Computed values

r2SCAN meta-GGA gives the point defect Zr(Ta) in L12 TaCo3 in No. 221 (1/8 substitution) a density of states within about 0.4 eV of the Fermi level of 0.866 states/eV per atom.